DFT results

LaFeGa (space group C2/m, monoclinic)
functional: r2SCAN+SOC
magnetic anisotropy constant: 0.59 MJ/m³
magnetic anisotropy energy: 0.24 meV per magnetic atom
magnetic anisotropy field: 4.7 T
magnetic hardness parameter: 2.75
bound on the energy product: 20 kJ/m³
spin magnetisation: 0.31 T